{"compound": "Ca2SnO4", "space_group": "Pbam", "system": "+3% biaxial strain in the (001) plane", "method": "HLE17", "computed smallest direct gap [eV]": 3.641, "experiment": "unstrained Ca2SnO4 (Pbam): band gap 5.05 eV"}
{"compound": "SnCdZnSe3", "space_group": "Imm2", "method": "DFT-HSE06", "computed smallest direct gap [eV]": 1.403}
{"compound": "LaCN2I", "space_group": "P21/m", "method": "r2SCAN+rVV10", "computed smallest direct gap [eV]": 2.444}
{"compound": "Sr2Ag2AsPO8", "space_group": "Amm2", "system": "+1% uniaxial strain along [010]", "method": "DD-RSH-CAM", "computed smallest direct gap [eV]": 6.282}
{"compound": "YSc2AlN4", "space_group": "Pm", "method": "DFT-HSE06", "computed smallest direct gap [eV]": 3.272}
{"compound": "InAlAs2", "space_group": "P3m1", "system": "using the GaAlAs2 cell parameters", "method": "HLE17", "computed smallest direct gap [eV]": 1.236}
{"compound": "In2Al4P3Sb3", "space_group": "P3m1", "method": "DFT-HSE06", "computed smallest direct gap [eV]": 0.266}
{"compound": "MgBe2S3", "space_group": "Cc", "method": "DFT-HSE06", "computed smallest direct gap [eV]": 4.383, "median energy of optical transitions [eV]": 8.488}
{"compound": "Sr3PtO4", "space_group": "I4/mmm", "method": "DFT-HSE06", "computed smallest direct gap [eV]": 3.778}
{"compound": "GaAl4BAs6", "space_group": "P3m1", "method": "DFT-r2SCAN", "computed smallest direct gap [eV]": 0.450}
{"compound": "RbKPb2Sb2", "space_group": "P3m1", "method": "M06-SX", "computed smallest direct gap [eV]": 0.862}
{"compound": "Al2IClBr4", "space_group": "P1", "method": "HSE06+D3(BJ)", "computed smallest direct gap [eV]": 4.296, "direction-averaged hole mass m_h (harmonic mean) [m₀]": 1.041, "isotropic shear modulus μ (Hill approximation) [GPa]": 11.52, "Young's modulus (Voigt–Reuss–Hill average) [GPa]": 29.14, "Poisson's ratio (Hill)": 0.265}
{"compound": "Al2AsSb", "space_group": "I-42d", "system": "+2.4% (001) biaxial strain", "method": "DFT-HSE06", "computed smallest direct gap [eV]": 1.602}